In4O9Sc2 [No. 165], Mg-on-In substitution (Mg_In), 4d (1/3, 2/3, z) with z = 0.31 / r2SCAN with HSE06 band edges / zero phonon line (electron capture at charge 0): 3.11 eV / relaxation energy (electron capture at charge 0): 1.11 eV / mean phonon energy (electron capture at charge 0): 52 meV / lower bound on the Huang Rhys factor (electron capture at charge 0): 21.3 / classical barrier to nonradiative capture (electron capture at charge 0): 0.90 eV / emission peak if radiative (electron capture at charge 0): 2.00 eV
Cu2MnAlSe4 [I-4] / r²SCAN / states at the Fermi level per eV per atom of its element (Cu 3d): 0.56 / states at the Fermi level per eV per atom of its element (Mn 3d): 0.22 / states at the Fermi level per eV per atom of its element (Al 3p): 0.032 / states at the Fermi level per eV per atom of its element (Se 4p): 0.43
Ge2Na2S6Zn [No. 9] / optB88-vdW / formation energy: -0.8 eV/atom
K2AgCl4 [P4/mmm] / r2SCAN+rVV10 / mean electron effective mass: 7.50 m_e
Au3CuSr4 [No. 25] / r²SCAN / interband ε2 (3 eV): 5.4 / interband ε2 (5 eV): 3.9
AlGeP(10-11) slab [No. 156], Ge termination above Al, from the bulk band edges / HSE / surface ionization energy: 5.0 eV
BiIrS [No. 198] / GGA-PBEsol / Poisson's ratio (Hill average): 0.272 / longitudinal speed of sound in a polycrystal: 4.494 km/s / transverse speed of sound in a polycrystal: 2.516 km/s / elastic Debye temperature: 311.0 K
AsBaCuF [No. 129] / r²SCAN / absorption of a small sphere in water (400 to 700 nm): 7.0 μm²/μm³ / absorption of a small sphere in water (700 to 1350 nm): 18 μm²/μm³